First-principles data

Q: What does DFT-PBEsol give for the (101) surface plane of CaScAu$_{4}$ (P4/mmm) (thickness t = 13.3 Å)?
A: The surface energy per unit area is 1.29 J m⁻².

Q: What does DFT-r2SCAN give for Ta$_{6}$O$_{13}$ (C2/m)?
A: The N_5d(E$_{F}$) of Ta in states/(eV·Ta atom) is 0.83 and the N_2p(E$_{F}$) of O in states/(eV·O atom) is 0.059.

Task: estimate the DFT-r2SCAN result for Zr$_{2}$MoNi (P4/mmm).
Answer: abs(C$_{Q}$) for Mo 3.46 MHz, highest ν$_{NQR}$(Mo) 1.04 MHz, electric field gradient V$_{zz}$ at Ni -3.20 ×10²¹ V/m², Ni-site field-gradient asymmetry parameter 0.00, abs(C$_{Q}$) for Ni 12.5 MHz and highest ν$_{NQR}$(Ni) 6.26 MHz

Task: estimate the r2SCAN with HSE06 band edges result for substitutional silicon on the phosphorus site in 2-manganese tetraphosphide (Wyckoff 2i, x = 0.4, y = 0.3, z = 0.96, growth conditions giving the defect its lowest formation energy).
Answer: formation energy E$_{f}$ of the defect with charge 0 for a Fermi level at the top of the valence band 1.18 eV and formation energy E$_{f}$ of the defect with charge -1 for a Fermi level at the top of the valence band 1.21 eV

Task: estimate the DFT-PBEsol result for Mg$_{2}$Pb$_{3}$Se$_{4}$Te (Imm2).
Answer: electron band mass 0.54 m0

Q: What does DFT-PBEsol give for K2AgLiTeSe (I212121)?
A: The electron band mass is 0.17 m0.

Q: What does DFT-PBEsol give for WV$_{3}$O$_{8}$ (P2/m) (shear strain of +2.4% between the [010] and [001] directions)?
A: The density of states within about 0.4 eV of the Fermi energy is 0.483 states/eV per atom, the spin polarisation in the vicinity of the Fermi level is 62.93 %, the maximum local spin moment is 1.335 μ_B, the strain energy is 2.279 meV atom⁻¹ and the shear stress σ$_{s}$ is 3.010 GPa.

Q: What does a dielectric-dependent hybrid + spin-orbit coupling give for the β-Al$_{0.75}$In$_{0.25}$GaO$_{3}$/β-Al$_{0.75}$In$_{0.5}$Ga$_{0.75}$O$_{3}$ heterojunction on β-Al$_{0.75}$In$_{0.5}$Ga$_{0.75}$O$_{3}$(−201) (remark: this method failed a lab check: barrier for holes)?
A: The VBO (first layer − the second layer) is -0.160 eV.

Task: estimate the DFT-r2SCAN result for La$_{2}$Pt$_{4}$GaAl (P-3m1).
Answer: elastic shear modulus 37.3 GPa, E 101 GPa, Poisson's coefficient ν 0.35, density 11.5 g/cm³, bulk modulus B 107 GPa and universal anisotropy factor A$_{U}$ 0.25

Task: estimate the r2SCAN+U result for MgNpO$_{4}$ (Cmmm).
Answer: enthalpy of formation -2.98 eV atom⁻¹

Q: What does DFT-r2SCAN give for MgIr$_{4}$Zn$_{2}$Ge (P4/mmm)?
A: The real part of the dielectric function at 633 nm is 2.9 and the imaginary dielectric function ε$_{2}$(633 nm) is 14.

Task: estimate the DFT-r2SCAN result for Na2SrLaF8 (I-4m2).
Answer: N_4d(E$_{F}$) of Sr in states/(eV·Sr atom) 0.019, N_5d(E$_{F}$) of La in states/(eV·La atom) 0.010, N_4f(E$_{F}$) of La in states/(eV·La atom) 0.027 and N_2p(E$_{F}$) of F in states/(eV·F atom) 1.08

Q: What does DFT-r2SCAN give for the (110) surface plane of Sc$_{2}$SbS (Pnma)?
A: The surface energy per unit area is 0.96 J m⁻².

Task: estimate the evGW@r2SCAN result for HMnOBr (Cmc21).
Answer: calculated VBM–CBM gap 5.10 eV

Task: estimate the DFT-HSE06 result for Cd on Se's site in Mg2Cd3Se5 (I-4m2) (site 2c at 0 0.5 0.25).
Answer: (2+/+) defect level above the top of the valence band 1.61 eV, (2+/+) defect level below the bottom of the conduction band 0.65 eV, (+/0) defect level above the top of the valence band 1.75 eV and (+/0) defect level below the bottom of the conduction band 0.50 eV

Q: What does DFT-r2SCAN give for Eu$_{2}$VMoO$_{8}$ (I-4)?
A: The enthalpy of formation is -2.92 eV atom⁻¹.

Task: estimate the r2SCAN with HSE06 band edges result for substitutional iridium on the zinc site in zinc oxide (remark: further charges may be stable).
Answer: (3+/2+) defect level above the top of the valence band 0.70 eV, (3+/2+) defect level below the bottom of the conduction band 1.83 eV and (2+/+) defect level below the bottom of the conduction band 0.68 eV

Q: What does DFT-r2SCAN give for CaPdPb (P-62m)?
A: The compression modulus is 65 GPa.

Task: estimate the r2SCAN+rVV10 result for La$_{4}$SnS$_{3}$ (I4/mmm).
Answer: atomic volume 27.9 Å³ per atom

Task: estimate the r2SCAN+rVV10 result for hexagonal Zr(0001) grown on antifluorite Li$_{2}$O(111) (remark: this method failed a lab check: work of separation).
Answer: work per unit area to separate the interface into two free surfaces 0.90 J m⁻²

Task: estimate the DFT-r2SCAN result for interstitial He in LaCu5P3 (Cmcm).
Answer: single-atom helium binding energy in the host -1.86 eV, excess volume of the cell with one added He atom over the pristine cell 8.3 Å3 and M$_{tot}$(host cell + one He atom) − M$_{tot}$(host cell) 0.00 μ_B

Q: What does r2SCAN+U shifted to the HSE06 gap give for Fe2OF3 (Imma)?
A: The index of refraction along a at a wavelength of 589 nm is 2.10, the n$_{b}$(589 nm) is 1.78 and the real part of the refractive index for E ∥ c at 589 nm is 1.96.

Q: What does DFT-r2SCAN give for La$_{2}$Ag$_{3}$ZnSn$_{4}$ (P-4m2)?
A: The abs(C$_{Q}$) for Zn is 7.66 MHz and the highest ν$_{NQR}$(Zn) is 2.30 MHz.

Task: estimate the DFT-r2SCAN result for Nb$_{2}$Pd$_{3}$Pt$_{4}$ (C2/m).
Answer: d$_{NN}$(Pd–Pt) 2.74 Å, d$_{NN}$(Nb–Pd) 2.75 Å and shortest Pt–Pt distance 2.77 Å

Task: estimate the DFT-r2SCAN result for Zr2RuAg (P4/mmm).
Answer: bare intraband plasma frequency ħω_p 4.54 eV, minimum unscreened plasma energy over polarizations 3.71 eV, energy of the lowest-lying plasmon 12.50 eV, −Re(ε)/Im(ε) at a wavelength of 633 nm 0.14, fraction of incident sunlight absorbed by an opaque specimen 42 % and luminous transmittance T$_{lum}$ for a 10 nm thin film 29 %

Q: What does vdW-DF-cx give for MgTlO$_{6}$I (P312) (remark: without LO-TO splitting)?
A: The highest Γ-point phonon frequency is 614 cm-1.

Task: estimate the r2SCAN+rVV10 result for C$_{14}$H$_{18}$Cl$_{2}$N$_{2}$O$_{2}$ (P-1).
Answer: C 2p electron count per atom (filled states) 2.7, C 2p-band center vs. VBM (occupied states) -5.26 eV, H 1s electron count per atom (filled states) 0.7, H 1s-band center vs. VBM (occupied states) -5.81 eV, O 2p electron count per atom (filled states) 4.7 and O 2p-band center vs. VBM (occupied states) -3.38 eV

Task: estimate the DFT-r2SCAN result for YbGa$_{5}$ (I4/mmm).
Answer: volume-normalised absorption cross-section of a small spherical particle in water over 400–700 nm 9.5 μm²/μm³ and volume-normalised absorption cross-section of a small spherical particle in water over 700–1350 nm 3.7 μm²/μm³

Q: What does r2SCAN+rVV10 give for In$_{4}$AsP$_{3}$ (Amm2)?
A: The ratio of bulk modulus to shear modulus is 2.09, the compressional wave velocity is 4.72 km s⁻¹, the transverse acoustic velocity is 2.55 km s⁻¹, the average sound velocity is 2.85 km s⁻¹, the Debye temperature θ$_{D}$ is 286 K and the minimum lattice thermal conductivity is 0.62 W m⁻¹ K⁻¹.

Q: What does r2SCAN with HSE06 band edges give for substitutional nitrogen on the oxygen site in Mg$_{4}$ZnO$_{5}$ (C2/m) (4i position, fractional coordinates 0.4, 0, 0.1)?
A: The ZPL energy for electron capture by the 0 charge state is 3.26 eV, the Franck–Condon shift for electron capture at charge 0 is 1.10 eV, the average phonon energy for electron capture in charge state 0 is 67 meV, the Huang–Rhys factor S (lower bound, electron capture, q = 0) is 16.3 and the luminescence peak if a centre of charge 0 captures an electron radiatively is 2.16 eV.

Q: What does DFT-r2SCAN give for TaCo2Rh (P4/mmm)?
A: The mean-field ordering temperature is 620 K, the Curie-Weiss temperature θ$_{CW}$ is 620 K and the magnon bandwidth W is 599 meV.

Q: What does DFT-r2SCAN give for Sc$_{3}$IrGa$_{3}$Si$_{2}$ (P-62m)?
A: The electric field gradient V$_{zz}$ at Sc is 1.58 ×10²¹ V/m², the Sc-site field-gradient asymmetry parameter is 0.42, the abs(C$_{Q}$) for Sc is 8.41 MHz, the highest ν$_{NQR}$(Sc) is 1.77 MHz, the electric field gradient V$_{zz}$ at Ga is -8.16 ×10²¹ V/m² and the Ga-site field-gradient asymmetry parameter is 0.46.